K2PmTbO4 (P2/m, No. 10) by r2SCAN => NN Tb–O separation 2.32 Å, NN Pm–O separation 2.38 Å, NN K–O separation 2.79 Å
RbCl (rubidium chloride) (Pm-3m, No. 221) by r²SCAN+rVV10 => Pugh's ductility index (B/G) 1.64, longitudinal sound velocity vL 3.52 km s⁻¹, transverse sound velocity 2.04 km s⁻¹, average elastic wave velocity vm 2.27 km s⁻¹, Debye temperature θD 219 K, minimum lattice contribution to the thermal conductivity 0.45 W/m-K [measured: RbCl (NaCl structure, Fm-3m): Debye temperature 161 K (298 K, from Debye-Waller factors, X-ray/neutron diffraction or Mossbauer); RbCl (rock salt, Fm-3m): longitudinal speed of sound 3.056 km/s (295 K, Hill average from single-crystal stiffnesses, ultrasonic pulse), transverse speed of sound 1.65 km/s (300 K, Hill average of single-crystal elastic constants, resonance)]
HgZn2BeTe4 (I-42m, No. 121) by r2SCAN => compression modulus 49 GPa
WGe (P4/nmm) by LDA (remark: without LO-TO splitting) => maximum zone-center phonon frequency (no LO-TO splitting) 229 cm-1
Ta4Co5As5 (I-4), S on As's site, site 2c at 0 0.5 0.25 by r²SCAN with HSE06 band edges => (+/0) donor level above the valence band 1.83 eV, (+/0) donor level below the conduction band 0.05 eV
YAlTeO6 (P-31c) by r2SCAN => vibrational contribution to the free energy at 50 K 78 meV/atom, vibrational contribution to the free energy at 100 K 77 meV/atom, vibrational contribution to the free energy at 200 K 70 meV/atom, vibrational contribution to the free energy at 298 K 58 meV/atom, vibrational contribution to the free energy at 600 K -15 meV/atom, vibrational contribution to the free energy at 1000 K -166 meV/atom
Ra3ThHg4 (P4/mmm, No. 123) by PBEsol => magnetic moment per atom 0.00 μB per atom
Y6C2PSe3 (C2/m, No. 12) by r2SCAN => carbon electric field gradient (Vzz) -0.31 ×10²¹ V/m², C quadrupolar asymmetry parameter ηQ 0.53, phosphorus electric field gradient (Vzz) -0.50 ×10²¹ V/m², P quadrupolar asymmetry parameter ηQ 0.65
(01-1) Cu3Fe4V6O24 surface (P1, No. 1), terminated by O over half a plane of Cu2O2 and VO2, from the bulk band edges by HSE06 => surface ionization potential (IP) 7.98 eV
R-3m Bi2Te3(0001) on C2/m AlNbO4(20-1) by r²SCAN+rVV10 => W_sep 0.25 J m-2, shortest nearest-neighbor distance across the interface 3.07 Å, interfacial dipole -0.50 eV
Ba3YU2O9 (Cm, No. 8) by r²SCAN+U => magnetic moment per atom 0.00 μB per atom
IrPd3 (Pm-3m) by vdW-DF-cx => atomic volume 14.4 Å³/atom
Ba8FeNb6O24 (C2/m, No. 12) by HSE06 => theoretical min. direct gap 2.13 eV
(110) Ca2In2Bi3 surface (C2/m, No. 12), 8.7-Å-thick slab by r2SCAN => specific surface energy 0.47 J m-2
Ti2O3 (dititanium trioxide) (Cc, No. 9) by r²SCAN+U shifted to the HSE06 gap => n(0) 2.35, optical dielectric constant 5.51, refractive index n (λ = 589 nm) 2.90, Δn (long-wavelength limit) 0.076, birefringence value (Δn) at λ = 589 nm 0.324, direct absorption onset at α = 1 μm⁻¹ 2.04 eV [measured: Ti2O3 (R-3c): electronic permittivity 27.7 (along c, IR reflectance oscillator fit)]
C17H17BrO3 (P-1, No. 2) by r²SCAN+rVV10 => mean Bader effective charge QB of C 0.17 e, mean Bader effective charge QB of H 0.04 e, mean Bader effective charge QB of O -1.21 e, mean Bader effective charge QB of Br -0.09 e
URh3B (Pm-3m, No. 221) by r2SCAN => uranium electric field gradient (Vzz) 0.00 ×10²¹ V/m², rhodium electric field gradient (Vzz) -6.70 ×10²¹ V/m², Rh quadrupolar asymmetry parameter ηQ 0.00, boron electric field gradient (Vzz) 0.00 ×10²¹ V/m²
Ba6PdPtIn (P312) by r2SCAN => occupation n_5p per Ba atom 6.0, occupied Ba 5p band center relative to the Fermi level -14.48 eV, occupation n_4d per Pd atom 9.7, occupied Pd 4d band center relative to the Fermi level -2.98 eV, occupation n_5d per Pt atom 9.5, occupied Pt 5d band center relative to the Fermi level -3.16 eV
CoSbS (Pbca) by r2SCAN => electron effective mass along the a axis 1.3 m_0, b-axis electron effective mass 1.9 m_0, electron effective mass along c 3.1 m_0
Y2GaSn (Amm2) by r2SCAN => Y 4d PDOS at EF (states/eV/Y atom) 0.98, Ga 4s PDOS at EF (states/eV/Ga atom) 0.010, Ga 4p PDOS at EF (states/eV/Ga atom) 0.31, Sn 5s PDOS at EF (states/eV/Sn atom) 0.007, Sn 5p PDOS at EF (states/eV/Sn atom) 0.18
KAu3Si2 (C2/m) by r2SCAN => potassium electric field gradient (Vzz) -0.54 ×10²¹ V/m², K quadrupolar asymmetry parameter ηQ 0.18, magnitude of CQ(K) 0.793 MHz, highest ν_NQR(K) 0.399 MHz, silicon electric field gradient (Vzz) 3.69 ×10²¹ V/m², Si quadrupolar asymmetry parameter ηQ 0.47
Zr2WAl2 (P4/mbm, No. 127), cell parameters taken from Zr2WSi2 by PBEsol => theoretical Eg 0.00 eV
Gd2ReC2 (Pnma), 155Gd Mössbauer spectrum by r2SCAN => site-averaged isomer shift δIS (rel. to SmPd3 source) 0.41 mm/s
Ba2TmInSe5 (Cmc21, No. 36) by r²SCAN+rVV10 (remark: 4f levels left out) => ∂Eg/∂p -18.5 meV/GPa, theoretical volume deformation potential of the band gap aV 0.75 eV, theoretical direct-gap volume deformation potential aV 0.75 eV, bulk modulus B 40.3 GPa